With DFT (r2SCAN), we obtain for rhombohedral ordered Cd<sub>0.8</sub>Zn<sub>0.2</sub>S (R3m) a highest principal lattice thermal conductivity (LTC) at room temperature from an r2SCAN phonon BTE calculation of 7.93 W/m-K.